Rb3NaFe12O20 (F23, No. 196) | r2SCAN+U | mass per unit volume 3.69 g/cc
TiPt2Cd (Pmmn, No. 59) | DFT (r2SCAN) | mass per unit volume 14.23 g/cc | energy relative to the most stable decomposition products 61 meV/atom | cohesive energy E_c 5.00 eV/atom | density of states at the Fermi level 0.42 per eV per atom
PtSe2 (platinum(IV) selenide) (Pa-3, No. 205) | r2SCAN+rVV10 | mass per unit volume 9.979 g/cc | average distance from each atom to its closest neighbor 2.541 Å | a-axis length 6.171 Å | minimum Pt–neighbor distance d_min 2.541 Å; vs experiment: PtSe2 (P-3m1): density = 9.53 g/cm³
Cu2FeGa3O7 (R3m, No. 160) | r2SCAN+U+rVV10 | mass per unit volume 5.91 g/cc | energy relative to the most stable decomposition products 80 meV/atom
CaTl3 (Pm-3m, No. 221) | r2SCAN+rVV10 | mass per unit volume 9.93 g/cc | energy relative to the most stable decomposition products -15 meV/atom | cohesive energy E_c 2.62 eV/atom | density of states at the Fermi level 0.47 per eV per atom
Ti3Rh2Pt (P4/mmm, No. 123) | DFT (r2SCAN) | mass per unit volume 10.08 g/cc | average distance from each atom to its closest neighbor 2.690 Å | a-axis length 2.901 Å | unit-cell parameter c 10.65 Å | average distance from the Ti site to its 8 nearest neighbors 2.714 Å
Pb5SnZnSe7 (R3m, No. 160) | DFT (r2SCAN) | mass per unit volume 7.574 g/cc | average distance from each atom to its closest neighbor 2.925 Å | a-axis length 4.255 Å | unit-cell parameter c 74.37 Å | average distance from the Se site to its 6 nearest neighbors 3.036 Å
U2O2Te (I4/mmm, No. 139) | DFT (r2SCAN) | mass per unit volume 10.30 g/cc | energy relative to the most stable decomposition products -68 meV/atom | cohesive energy E_c 6.47 eV/atom